formula, symmetry, system, experiment, method, result
SnF4 (tin(IV) fluoride), "I4/mmm, tetragonal", temp. 600 K, -, r2SCAN+rVV10, cutoff frequency for 50% of the phonon heat transport 79 cm⁻¹; cutoff frequency for 90% of the phonon heat transport 201 cm⁻¹
InSI (indium sulfide iodide), "P21/c, monoclinic", -, -, r2SCAN+rVV10, "effective mass of holes at an angle of 8° to [10−1] 1.1 m_e; m*h,b 2.1 m_e; effective mass of holes at an angle of 6° to [101] 3.8 m_e"
Ca10Al3Ti4Ta3Si10O50, "P-1, triclinic", -, -, DFT (r2SCAN), average Bader volume of Ca 11.8 Å3; average Bader volume of Al 3.2 Å3; average Bader volume of Ti 6.7 Å3; average Bader volume of Ta 8.8 Å3; average Bader volume of Si 2.8 Å3; average Bader volume of O 14.1 Å3
Li4Eu3Bi4, "Immm, orthorhombic", -, -, r2SCAN+rVV10, V/N 26 Å^3/atom
SrCu2SiS4, "P-42c, tetragonal", pressurized to 6 GPa, SrCu2SiS4 (trigonal) at ambient pressure: band gap 3.4 eV, HSE12s, computed VBM–CBM gap 2.2 eV
(10-11) NiPt3 surface, "P63/mmc, hexagonal", "top layer NiPt, then 2 Pt", -, DFT (r2SCAN), Δz of surface Pt (positive away from the slab center) -0.30 Å; Δz of surface Ni (positive away from the slab center) -0.27 Å
zinc blende chromium nitride, -, -, -, DFT (r2SCAN), daylight transmittance of a 10 nm film 25 %; mean imaginary dielectric constant ε₂ due to interband transitions at wavelengths of 800 to 2500 nm 14
LaCu3Ru4O12, Im-3, -, -, DFT (r2SCAN), shear modulus 91 GPa; Young's modulus (Y) 241 GPa